Computed values

Pd10CdNi (C2/m) was studied in r²SCAN, where its unit cell volume (Z = 2) equals 359.8 Å³. V2Cu3Au (Pm) was studied in PET-OMat-S (machine-learned potential), where its unit cell volume (Z = 1) equals 80.44 Å³. FeB-type YCu was studied in r²SCAN, where its unit cell volume (Z = 4) equals 171.8 Å³ and its volume per atom equals 21.48 Å³. Sb8Te (C2/m) was studied in r2SCAN+rVV10, where its unit cell volume (Z = 4) equals 1126 Å³. Sr2Ag2ZrSe4S (Cm) was studied in PBEsol, where its unit cell volume equals 479.5 Å³ and its number of atoms in the cell equals 20. Within PBEsol, MnFe2Al (I4/mmm) is found to have a unit cell volume (8 atoms) of 88.59 Å³. SnTeO4 (Cmmm) was studied in PBE, where its unit cell volume equals 165.1 Å³, its number of formula units Z equals 2 and its volume per atom equals 13.76 Å³. Within BEEF-vdW, TaNbMo8 (P-1) is found to have a unit cell volume of 163.0 Å³, a number of formula units Z of 1 and a volume per atom of 16.30 Å³. Within r2SCAN+rVV10, CsSnCl3 (R3c) is found to have a unit cell volume (hexagonal axes, Z = 6) of 1007 Å³. Within PET-OMat-S (machine-learned potential), HfVWC2 (R3m) is found to have a unit cell volume (hexagonal axes, Z = 3) of 181.7 Å³. Within r²SCAN, Ba2CoMoO6 (Fm-3m) is found to have a unit cell volume of 527.2 Å³ and a number of atoms in the cell of 40. HfTaV2Ge2 (P4mm) was studied in LDA, where its unit cell volume (Z = 1) equals 90.82 Å³. Within PBEsol, Li2NbBiS6 (R-3) is found to have a unit cell volume (hexagonal axes) of 615.2 Å³, a number of atoms in the cell of 30 and a volume per atom of 20.51 Å³. YAuOTe (Cmme) was studied in r²SCAN, where its unit cell volume equals 335.4 Å³, its number of formula units Z equals 4 and its volume per atom equals 20.96 Å³. Within PBEsol, Zr2TiBi (Cmcm) (remark: doubtful) is found to have a unit cell volume of 346.6 Å³ and a number of formula units Z of 4. MgAl2N (P63/mmc) was studied in r²SCAN, where its unit cell volume (Z = 2) equals 105.6 Å³ and its volume per atom equals 13.21 Å³. Within r2SCAN+rVV10, Sc4PtNi2In (R-3m) is found to have a unit cell volume (hexagonal axes, 24 atoms) of 424.7 Å³ and a volume per atom of 17.69 Å³. Within PET-OMAD-S (machine-learned potential), ZnAg2SnS4 (I222) (remark: doubtful: it relaxed to a cell whose proportions differ from the given one's by over 8%) is found to have a unit cell volume of 340.7 Å³, a number of atoms in the cell of 16 and a volume per atom of 21.29 Å³. Within r²SCAN, LuF2 (Fm-3m) is found to have a unit cell volume (Z = 4) of 162.2 Å³. La3ScMg2 (P4/mmm) was studied in r²SCAN, where its unit cell volume (6 atoms) equals 189.2 Å³. orthorhombic I (Cmce) was studied in OFR2, where its unit cell volume (8 atoms) equals 324.2 Å³. Within LDA, NbO2 (C2/m) is found to have a unit cell volume of 314.0 Å³, a number of formula units Z of 8 and a volume per atom of 13.08 Å³. ScIn2 (Cmmm) was studied in r²SCAN, where its unit cell volume (12 atoms) equals 270.8 Å³. Within HSE06, LuThO2N (P3m1) is found to have a unit cell volume (Z = 1) of 74.35 Å³. Within LDA, ScSbSeTe2 (R3m) is found to have a unit cell volume (hexagonal axes, Z = 3) of 415.5 Å³ and a volume per atom of 27.70 Å³. Within r²SCAN, Sr2CuSi3 (Fmmm) is found to have a unit cell volume (48 atoms) of 1085 Å³ and a volume per atom of 22.60 Å³. Within MS-B86bl, Cu2In (Cmcm) is found to have a unit cell volume (12 atoms) of 178.4 Å³ and a volume per atom of 14.87 Å³. Within PBE, Ba3HfS5 (I4/mcm) is found to have a unit cell volume (36 atoms) of 1052 Å³. Within vdW-DF3-opt2, TiWGe2Si2 (F222) is found to have a unit cell volume (24 atoms) of 350.4 Å³. Mg3Pt3Ge (R-3m) was studied in optB86b-vdW, where its unit cell volume (hexagonal axes, 21 atoms) equals 364.1 Å³. WO2(SO4) (P21/c) was studied in HSE06+D3, where its unit cell volume equals 400.3 Å³ and its number of formula units Z equals 4. Ag2UF6 (P-62m) was studied in SevenNet-0 (machine-learned potential), where its unit cell volume (9 atoms) equals 131.8 Å³.